DFT results

V5Al (Cmmm, #65) by r2SCAN meta-GGA => incompressibility 145 GPa
Li2SrCu2N2 (I41/amd, #141) by r2SCAN meta-GGA => VB1–VB2 splitting 0.06 eV
Mg2CdTe3 (Cc, #9), (010)-oriented surface, 20.5 Å thick by r2SCAN+D3(BJ)-ATM => surface energy γ 0.4 J/m²
Sc2RuAl3 (P63/mmc, #194) by r2SCAN meta-GGA => Sc 3d partial density of states at the Fermi level per eV per Sc atom 0.93, Ru 4d partial density of states at the Fermi level per eV per Ru atom 0.62, Al 3p partial density of states at the Fermi level per eV per Al atom 0.31
RbNdW2O8 (C2/c) by r2SCAN meta-GGA => bulk modulus divided by modulus of rigidity 2.10, speed of sound (longitudinal) 4.68 km/s, sound velocity v_T (shear mode) 2.53 km/s, mean sound velocity v_m 2.82 km/s, θ_D 348 K, κ_min 0.93 W/m·K
zirconium disulphide (R-3m, #166), point defect P_S, 6c site (0, 0, 0.38) by r2SCAN+rVV10 with HSE06 band edges => zero-phonon line (ZPL) for electron capture at q = 0 1.02 eV, structural relaxation energy after a defect of charge 0 captures an electron 0.39 eV, average phonon energy for electron capture in charge state 0 32 meV, Huang–Rhys factor (lower bound) for electron capture in the 0 charge state 12.4, classical NMP barrier (e⁻ capture, initial charge state 0) 0.25 eV, emission maximum assuming radiative electron capture by a center of charge 0 0.63 eV
SeO3 (Cmcm), at 1 GPa by HSE06+BSE => electron–hole binding energy of the lowest direct excitonic state 2.823 eV, optical gap (lowest bright exciton) 2.361 eV
Ca2NiRh3Ga4 (P-4m2) by r2SCAN meta-GGA => average QTAIM atomic volume of Ca 13.5 Å^3, average QTAIM atomic volume of Ni 16.1 Å^3, average QTAIM atomic volume of Rh 23.1 Å^3, average QTAIM atomic volume of Ga 15.9 Å^3
CaAuP (P-6m2, #187) by PET-OMat-S (machine-learned potential) => lowest Γ-point phonon frequency excluding acoustic modes (imaginary reported as negative) 45.29 cm^-1
AuRuF6 (C2/m) by HSE06 hybrid DFT => calculated minimum direct band gap 1.28 eV
VTe3 (Cmcm) by r2SCAN+rVV10 => total DOS at the Fermi energy calculated with SOC 0.40 per eV per atom
Ta5Se2 (I4/mmm, #139) by PBEsol+SOC => relative increase in electrical resistivity with temperature at room temperature 0.35 % per K, resistivity ρ at T = 77 K 7.3 uOhm cm, resistivity of a 8 nm nanowire along the most favorable of the three axes at room temperature 44 uOhm cm, current-weighted electron mean free path at room temperature 4.9 nm, transport relaxation time τ_tr (Drude model, 300 K) 9.3 fs, electronic heat conductivity λ_e at room temperature by the Wiedemann–Franz–Lorenz law 18 W/m·K
La2NiAg3 (Pmm2) by r2SCAN meta-GGA => absorptive part of the interband relative permittivity at 3 eV 7.4, absorptive part of the interband relative permittivity at 5 eV 4.8
C20H19N (P-1) by r2SCAN+rVV10 => ΔE_hull 132 meV/atom, energy of cohesion 5.12 eV atom⁻¹, density 1.29 g cm⁻³
cadmium(0001)/fluorite-type nickel disilicide (110) interface by r2SCAN+rVV10 => work of separation 1.17 J/m², adhesion work (no more than twice the surface energy of the metal) 0.92 J/m², contact angle θ 0 °, interface spacing 2.68 Å
FeV3O8 (C2, #5) by r2SCAN+U => hole eff. mass (8° from bc-plane normal) 0.84 m_0, hole effective mass along the b axis 0.99 m_0, hole effective mass m_h* at 8° from [001] 3.8 m_0